[BLYP] FeMoV2 (Fm-3m, no. 225) (remark: doubtful): mean magnitude of the group velocity on the Fermi surface = 2.159 10⁵ m/s
[DFT (PBEsol)] CuNiScLa (Amm2, no. 38), in the LaYNiCu lattice (remark: doubtful): mean magnitude of the group velocity on the Fermi surface = 2.888 10⁵ m/s
[r2SCAN meta-GGA] PdOsLa2 (Amm2, no. 38) (remark: doubtful: two programs disagree under PBEsol): mean magnitude of the group velocity on the Fermi surface = 4.084 10⁵ m/s
[DFT (PBEsol)] ErRbTe2 (R-3m, no. 166): mean magnitude of the group velocity on the Fermi surface = 0.534 10⁵ m/s, spin polarisation near the Fermi level = -86.77 %, largest single-site spin moment (m_max) = 2.659 μB